Within SevenNet-l3i5 (machine-learned potential), O4ScTa in Cmmm is found to have a unit cell volume of 146.4 Å³ and a number of formula units Z of 2.